PBEsol+U+V predicts that VAsO4 (space group Pnma) (element: V) has a mean Hubbard parameter U from linear-response calculations of 6.31 eV, a metal–ligand Hubbard ⟨V⟩ (LR) of 1.19 eV and a fraction of d character at the top of the valence band in PBEsol+U+V of 37 %.